First-principles data

[r2SCAN] Ag2Al5Sr (Immm, no. 71), neutral strontium vacancy (V_{Sr}), supercell size: 32 atoms, reference: pure elements: defect formation energy = 3.06 eV
[LAK] Ge11Si (C2, no. 5), neutral germanium vacancy (V_{Ge}) (site 4 of 6), silicon-rich, 48 atoms/cell (remark: doubtful: it includes the strain energy of another functional's geometry): defect formation energy = 2.73 eV